Simulation summary

When CaBe2As2 [P-3m1] is calculated with r²SCAN, the net moment is 0.00 μB/formula unit.
We ran r²SCAN+rVV10 on Sn7As18 [R-3m] and found that its total magnetic moment is 0.00 μB/formula unit.
When CoPt3Ni2 [Cmmm] is calculated with PBEsol, the magnetic moment is 4.26 μB/formula unit.
When MgRhSi [P4/nmm] is calculated with r²SCAN, the net magnetic moment is 0.00 μB per formula unit.